Calculated properties

crystal; space group; theory; remark; result
CsZn4P3; P4/mmm, tetragonal; r2SCAN meta-GGA; -; "absolute value of eQV_zz/h at the zinc nucleus 16.8 MHz; highest pure quadrupole resonance frequency of zinc 4.82 MHz"
VZr2Se2S4; C2/m, monoclinic; r2SCAN meta-GGA; doubtful: it includes the strain energy of another functional's geometry; VZr2S6–VZr2Se6 mixing energy (P-31m endmembers as reference) -1.266 meV/atom
Cd2VSbO6; P2_1/c, monoclinic; r2SCAN+U; the magnetic order is undecided; "max. atomic moment 1.55 μ_B; magnetization 0.20 T; energy of the lowest non-ferromagnetic order relative to the ferromagnetic state 1 meV per magnetic atom"
Ba2CdS2I2; I4/mmm, tetragonal; r2SCAN+rVV10; -; "mean atoms-in-molecules (AIM) basin volume for Ba 28.2 Å^3; mean atoms-in-molecules (AIM) basin volume for Cd 16.6 Å^3; mean atoms-in-molecules (AIM) basin volume for S 27.9 Å^3; mean atoms-in-molecules (AIM) basin volume for I 50.8 Å^3"